First-principles data

r²SCAN gives monoclinic NbLuS2O2 (C2) (remark: doubtful) a mean clamped-ion dielectric constant of 8.029 and a long-wavelength index of refraction (isotropic average) of 2.834.

r²SCAN gives TiTaAl2 (P4/mmm) a minimum Al–Al interatomic distance of 2.82 Å and a shortest Ti–Ta bond length of 2.82 Å.

r2SCAN+SOC predicts that rhombohedral GaY2Sc2As5 (R-3m) has a calculated band-gap energy of 0.00 eV.

HSE06 predicts that amorphous Si–Y–Ti–O–N (18.1 at.% Si, 17 at.% Y, 2.6 at.% Ti, 52.9 at.% O and 9.3 at.% N) (remark: a learned potential made the glass) has a calculated bandgap energy with band tails included of 4.166 eV.